Crystal	Space group	Functional	Volume of the MLFF-optimized structure without DFT optimization [A^3/atom]	MLIP formation energy (MLIP-relaxed structure, no DFT relaxation) [eV/atom]	MLP-predicted formation energy with respect to competing phases for a structure relaxed by the MLP only, without DFT [meV/atom]
La7HgNi8O32	P1, triclinic	a learned potential, on a structure that the potential relaxed and DFT didn't	12.55	-1.691	224
Ca3H3Cl	P4/nmm, tetragonal	a learned potential, on a structure that the potential relaxed and DFT didn't	18.74	-1.003	24